| Formula | Symmetry | Case | Method | Remark | Result | experiment |
|---|---|---|---|---|---|---|
| rhombohedral Pd2Se3 | No. 166 | - | PBEsol+DMFT | - | electronic heat capacity coefficient γ 6.785 mJ/(mol K²) | - |
| LaMgAg4 | F-43m | - | r²SCAN | - | energy above hull 41 meV/atom; cohesive energy 3.07 eV/atom; states at Fermi level 0.49 per eV per atom; unenhanced Sommerfeld coefficient 6.90 mJ/(mol K²); density 7.75 g/cm³ | - |
| monoclinic CA2 (CaAl4O7) | No. 15 | - | r2SCAN, quasi-harmonic to first order, at constant pressure, with the electrons' part, if any | - | heat capacity at constant pressure at 300 K by r2SCAN 199 J/(mol K) | heat capacity = 48 cal/(mol K) (298 K) |
| tetragonal Ni2ZrHfGe4 | No. 99 | - | PBEsol+DMFT | - | electronic heat capacity coefficient γ 11.400 mJ/(mol K²) | - |
| orthorhombic Ga2RhY | No. 63 | - | r²SCAN | - | energy above hull 22 meV/atom; cohesive energy 4.66 eV/atom; states at Fermi level 0.64 per eV per atom; unenhanced Sommerfeld coefficient 6.04 mJ/(mol K²); density 7.61 g/cm³ | - |
| tetragonal Ni2La3S6 | No. 139 | -2.4% (001) biaxial strain | PBEsol+DMFT | - | electronic heat capacity coefficient γ 24.28 mJ/(mol K²) | - |
| La4O4S3 | Amm2 | - | r²SCAN | - | isochoric heat capacity (50 K) 55 J/(mol K); isochoric heat capacity (100 K) 132 J/(mol K); isochoric heat capacity (200 K) 211 J/(mol K); isochoric heat capacity (298 K) 241 J/(mol K); isochoric heat capacity (600 K) 265 J/(mol K); isochoric heat capacity (1000 K) 271 J/(mol K) | - |
| Co5Ge3 | Cmmm | - | PBEsol+DMFT | - | electronic heat capacity coefficient γ 26.944 mJ/(mol K²) | - |
| orthorhombic Au2BaSiSe4 | No. 23 | - | r2SCAN+rVV10 | - | vibrational entropy (50 K) 73.6 J/(mol K); vibrational entropy (100 K) 155.2 J/(mol K); vibrational entropy (200 K) 266.4 J/(mol K); vibrational entropy (298 K) 339.2 J/(mol K); vibrational entropy (600 K) 473.6 J/(mol K); vibrational entropy (1000 K) 575.2 J/(mol K) | - |
| tetragonal Rh4SrSi3 | No. 123 | - | r²SCAN | - | vibrational entropy (50 K) 15.2 J/(mol K); vibrational entropy (100 K) 61.6 J/(mol K); vibrational entropy (200 K) 151.2 J/(mol K); vibrational entropy (298 K) 219.2 J/(mol K); vibrational entropy (600 K) 350.4 J/(mol K); vibrational entropy (1000 K) 450.4 J/(mol K) | - |
| 46Bi2O3·54PbO glass | - | - | r2SCAN+rVV10 | a learned potential made the glass | vibrational entropy at 300 K 3.87 k_B per atom; zero-point energy 45.0 meV/atom | - |
| GdRu3B2 | P6/mmm | - | r²SCAN | - | energy above hull 6 meV/atom; cohesive energy 6.37 eV/atom; states at Fermi level 0.62 per eV per atom; unenhanced Sommerfeld coefficient 8.82 mJ/(mol K²); density 10.14 g/cm³ | - |
| W2MoS2Se2Te2 | P3m1 | -3% biaxial strain in the (0001) plane | PBEsol+DMFT | - | electronic heat capacity coefficient γ 0.990 mJ/(mol K²) | - |
| triclinic C22H16AgN2O8S8 | No. 2 | - | r2SCAN+rVV10 | - | energy above hull 417 meV/atom; cohesive energy 4.74 eV/atom; states at Fermi level 0.06 per eV per atom; unenhanced Sommerfeld coefficient 8.0 mJ/(mol K²); density 2.05 g/cm³ | - |
| cubic perovskite NbBaO3 | No. 221 | pressure: 12 GPa | PBEsol+DMFT | - | electronic heat capacity coefficient γ 3.885 mJ/(mol K²) | - |
| tetragonal Al4ZnAg3Ba2 | No. 115 | - | r²SCAN | - | energy above hull 86 meV/atom; cohesive energy 3.07 eV/atom; states at Fermi level 0.63 per eV per atom; unenhanced Sommerfeld coefficient 14.8 mJ/(mol K²); density 5.46 g/cm³ | - |